DFT results

| Compound | Space group | Method | Shear modulus [GPa] | Young's modulus [GPa] | Poisson ratio | Density [g/cm³] | Hydrostatic bulk modulus [GPa] | Universal anisotropy index | experiment |
|---|---|---|---|---|---|---|---|---|---|
| intermetallic CoIr$_{4}$ | No. 87 | r²SCAN | 199 | 498 | 0.25 | 20.1 | 332 | 0.31 | - |
| lanthanum palladium aluminum silicide (La$_{2}$Pd$_{4}$AlSi$_{3}$) | No. 115 | r²SCAN | 46.0 | 123 | 0.34 | 7.27 | 124 | 0.67 | - |
| Ba2CaIn2As4 | C2/m | r2SCAN+rVV10 | 24.8 | 62.7 | 0.26 | 5.43 | 43.5 | 0.31 | - |
| MgS | R3m | r²SCAN | 21.2 | 56.8 | 0.34 | 2.06 | 59.8 | 0.40 | MgS (Fm-3m): density = 2.68 g/cm³ (pycnometry), bulk modulus = 78.9 GPa |